Computed values

formula, space group, functional, result
AuAsSe, P21/m, LDA, conventional cell volume 119.4 Å³; number of atoms in the cell 6; volume per atom 19.90 Å³
CsCuI3, C222_1, MACE-MPA-0 (machine-learned potential), unit cell volume (Z = 8) 1692 Å³